r²SCAN+rVV10 gives Ge(BF4)2 (C2) a volume of the conventional unit cell of 255.2 Å³, a number of formula units Z of 2 and a volume per atom of 11.60 Å³. PBEsol gives IrPtNi6Si8 (Pm) a volume of the conventional unit cell (16 atoms) of 200.7 Å³ and a volume per atom of 12.54 Å³. HSE06 predicts that GeNb2SiSb2 (P-4m2) has a volume of the conventional unit cell of 110.1 Å³, a number of formula units Z of 1 and a volume per atom of 18.36 Å³. TM predicts that Mg2Rh2P (P4/mbm) has a volume of the conventional unit cell of 156.0 Å³ and a number of formula units Z of 2. GFN1-xTB (tight binding) gives Ga3AlN4 (P-43m) a volume of the conventional unit cell of 102.0 Å³, a number of formula units Z of 1 and a volume per atom of 12.75 Å³. rigid-ion Morse (force field) gives Mg2SnTiO6 (P4/mmm) a volume of the conventional unit cell of 119.4 Å³ and a number of atoms in the cell of 10. EAM (force field) predicts that L12 Fe3Pt has a volume of the conventional unit cell of 47.73 Å³ and a number of formula units Z of 1. PBEsol gives strontium diazenide (SrN2) (C2/c) a volume of the conventional unit cell of 177.4 Å³ and a number of formula units Z of 4.